DFT (PBEsol) predicts that rhombohedral CoPdGe2Si2 (R-3m) has a near-Fermi-level density of states (DOS, window half-width ≈ 0.2 eV) of 0.265 states/eV per atom, a shear modulus (VRH average) of 32.50 GPa, a Hill Young's modulus EH of 90.51 GPa, an elastic constant C11 of 195.0 GPa, an elastic constant C12 of 102.1 GPa and an elastic constant C13 of 130.8 GPa.

r2SCAN meta-GGA predicts that the (100) surface plane of monoclinic Ba2Cu4Zn5 (C2/m) (t_film = 15.3 Å) has a near-Fermi-level density of states (DOS, window half-width ≈ 0.2 eV) of 0.451 states/eV per atom.

DFT (PBEsol) predicts that Pd3Cd (Pm-3m) (on the lattice of Pd3In) has a near-Fermi-level density of states (DOS, window half-width ≈ 0.2 eV) of 0.968 states/eV per atom, a shear modulus (VRH average) of 41.51 GPa, a Hill Young's modulus EH of 114.6 GPa, an elastic constant C11 of 185.9 GPa, an elastic constant C12 of 145.8 GPa and an elastic constant C44 of 67.32 GPa.

SCAN predicts that Ni3Al (Fm-3m) has a near-Fermi-level density of states (DOS, window half-width ≈ 0.2 eV) of 0.704 states/eV per atom and a Fermi velocity averaged over the Fermi surface of 3.009 10⁵ m/s.